DFT results

## ZrOs in Pm-3m
DFT-LDA results
remark: doubtful
mean Fermi speed: 7.162 10⁵ m/s

## NiRuTaTe₂ in No. 4
r²SCAN+rVV10 results
formation energy with respect to competing phases: 47 meV/atom
D(EF): 0.52 per eV per atom

## Li2NiAlO4 in P-1
r²SCAN+U results
formation energy per atom: -2.3 eV atom⁻¹

## AlB2-type MoB₂, under an applied pressure of 5 GPa
GGA-PBE results
electronic DOS in a window of about ±0.2 eV centered on the Fermi energy: 0.489 states/eV per atom
mean Fermi speed: 6.495 10⁵ m/s